Computed values

Q: What does DFT (PBEsol) give for Sn4STe3 (R-3m)?
A: The volume of the conventional unit cell (hexagonal axes) is 695.4 Å³, the number of formula units Z is 3 and the volume per atom is 28.97 Å³.

Q: What does GAM give for BaLa (P-6m2)?
A: The volume of the conventional unit cell is 102.1 Å³ and the number of atoms in the cell is 2.

Task: estimate the DFT (PBEsol) result for Sr4PdCuZn2 (P-62m).
Answer: volume of the conventional unit cell (24 atoms) 763.3 Å³

Q: What does DFT (PBEsol) give for CdHgZn2Se4 (Pm)?
A: The volume of the conventional unit cell (8 atoms) is 202.3 Å³.

Task: estimate the PW91 result for KTaO3 (Amm2).
Answer: volume of the conventional unit cell 130.8 Å³ and number of atoms in the cell 10

Q: What does PBE0 give for Li2PbGeS4 (I-42m)?
A: The volume of the conventional unit cell (16 atoms) is 332.8 Å³ and the volume per atom is 20.80 Å³.

Task: estimate the r2SCAN meta-GGA result for ScFeSi (P4/nmm).
Answer: volume of the conventional unit cell 92.58 Å³ and number of atoms in the cell 6

Q: What does DFT (PBEsol) give for CsNbO3 (P4mm)?
A: The volume of the conventional unit cell (5 atoms) is 88.24 Å³.

Task: estimate the r2SCAN+rVV10 result for HgSbP (P3m1).
Answer: volume of the conventional unit cell 84.78 Å³ and number of formula units Z 1

Q: What does DFT (PBE) give for L11 CoPt (R-3m)?
A: The volume of the conventional unit cell (hexagonal axes, 6 atoms) is 81.84 Å³ and the volume per atom is 13.64 Å³.

Task: estimate the PET-OMat-S (machine-learned potential) result for Co2NiAgAl4 (Cmmm).
Answer: volume of the conventional unit cell 206.6 Å³ and number of formula units Z 2

Q: What does SevenNet-l3i5 (machine-learned potential) give for Ba2SiS4 (P21/m)?
A: The volume of the conventional unit cell is 398.1 Å³ and the number of formula units Z is 2.